Simulation summary

| formula | symmetry | case | theory | result |
|---|---|---|---|---|
| Si5Ge6C | P3m1 | -1.5% strain applied along the [0001] axis | PET-OMat-S (machine-learned potential) | volume 20 Å³ per atom |
| GaPtLa2 | P21/m | - | r²SCAN | Ga-site Vzz 3.30 ×10²¹ V/m²; Ga-site field-gradient asymmetry parameter 0.71; Ga NQCC (absolute value) 13.6 MHz; highest Ga NQR frequency 7.37 MHz |
| In2Ag3Ca2 | C2/m | - | r²SCAN | occupation n_4d per Ag atom 9.8; band center ε_4d − EF of occupied Ag states -4.95 eV; occupation n_5s per In atom 1.6; band center ε_5s − EF of occupied In states -5.41 eV; occupation n_5p per In atom 2.9; band center ε_5p − EF of occupied In states -1.95 eV |
| Mn16TeO31 | Cm | - | r2SCAN+U | E_f -1.7 eV per atom |
| BiTi | P4/nmm | - | r2SCAN+rVV10 | Ti-3d N(EF) per eV per Ti atom 0.94; Bi-6s N(EF) per eV per Bi atom 0.027; Bi-6p N(EF) per eV per Bi atom 0.33 |
| Ca2Lu2Sn2O | I4/mmm | - | r²SCAN | Ca-3d N(EF) per eV per Ca atom 0.014; Lu-5d N(EF) per eV per Lu atom 0.094; Lu-4f N(EF) per eV per Lu atom 0.001; Sn-5s N(EF) per eV per Sn atom 0.002; Sn-5p N(EF) per eV per Sn atom 0.095; O-2p N(EF) per eV per O atom 0.010 |
| Be2Ge2AsP3 | C2 | Li-on-Be substitution, in the growth limit that most favours this defect | r2SCAN with HSE06 band edges | ΔEf(q = 0) with the Fermi energy at the VBM 1.77 eV; ΔEf(q = -1) with the Fermi energy at the VBM 1.80 eV |
| Sn2Cu2Co | P3m1 | 16 GPa | MACE-MPA-0 (machine-learned potential) | lowest Γ-point phonon frequency excluding acoustic modes (imaginary reported as negative) 109.2 1/cm |
| BeZnTe2 | I-42d | As-on-Te substitution | r2SCAN, against HSE06's band edges | acceptor level above the VBM 0.14 eV; min(ET − EV, EC − ET) for the deepest defect level 0.14 eV |
| SnY2Te4 | C2/m | - | GGA-PBEsol | calculated minimum direct band gap 0.869 eV |
| AlLiKRbH6 | R-3m | - | r²SCAN | ΔE for H2 release 1.03 eV per molecule; first-step weight loss due to H2 release 2.86 % |
| NbNaO2F2 | P21/c | - | r2SCAN shifted to the HSE06 gap | principal refractive index at 589 nm (7° from a) 1.76; RI at 589 nm (along b) 1.83; refractive index approximately perpendicular to (001) at a wavelength of 589 nm 1.96 |